Simulation summary

hexagonal Ba1 Hf1 O9 Si3 (space group #188) was studied in r²SCAN with HSE06 band edges, where its Fermi-level limit for hole doping measured upward from the top of the valence band equals 1.22 eV and its n-type doping limit below the CBM equals 0.63 eV.

Within r²SCAN with HSE06 band edges, triclinic Bi1 O7 Y3 (space group #2) is found to have a Fermi-level limit for hole doping measured upward from the top of the valence band of 1.35 eV and an n-type doping limit below the CBM of 0.85 eV.

Within r²SCAN with HSE06 band edges, orthorhombic BaCl2·H2O (space group #62) (remark: only lower bounds) is found to have a Fermi-level limit for hole doping measured upward from the top of the valence band of 0.84 eV.

Within r²SCAN with HSE06 band edges, orthorhombic Ba2 Sn1 (space group #62) is found to have a Fermi-level limit for hole doping measured upward from the top of the valence band of -0.35 eV.

tetragonal Al1 In1 P2 (space group #122) was studied in r²SCAN with HSE06 band edges, where its Fermi-level limit for hole doping measured upward from the top of the valence band equals -0.12 eV and its n-type doping limit below the CBM equals -0.38 eV.

half-Heusler TmPtSb was studied in r²SCAN with HSE06 band edges, where its Fermi-level limit for hole doping measured upward from the top of the valence band equals -1.54 eV and its n-type doping limit below the CBM equals -0.64 eV.